DFT results

According to r²SCAN, Ag2MgSiO4 (space group I-4, No. 82) has an electron effective mass of 0.39 electron masses.

According to r²SCAN, La4N2O3 (space group C2/m, No. 12) has an electron effective mass of 1.02 electron masses.